Simulation summary

Ir6Mn2Rh in C2/m by r2SCAN => convex hull distance ΔE_hull 27 meV per atom, E_coh per atom 6.27 eV/atom, DOS(EF) 0.88 per eV per atom, bare Sommerfeld coefficient 18.72 mJ/(mol K²), mass density 18.03 g/cm^3, SOC-corrected formation energy -0.207 eV/atom
Cu2PdZn2 in Immm by r2SCAN => convex hull distance ΔE_hull 88 meV per atom, E_coh per atom 3.17 eV/atom, DOS(EF) 0.34 per eV per atom, bare Sommerfeld coefficient 4.05 mJ/(mol K²), mass density 9.30 g/cm^3
CuNiPdZn in F-43m by r2SCAN => convex hull distance ΔE_hull 81 meV per atom, E_coh per atom 3.75 eV/atom, DOS(EF) 0.20 per eV per atom, bare Sommerfeld coefficient 1.88 mJ/(mol K²), mass density 9.82 g/cm^3
AgPt5Si in P4/mmm by r2SCAN => convex hull distance ΔE_hull 52 meV per atom, E_coh per atom 5.45 eV/atom, DOS(EF) 0.73 per eV per atom, bare Sommerfeld coefficient 11.97 mJ/(mol K²), mass density 16.87 g/cm^3, SOC-corrected formation energy -0.288 eV/atom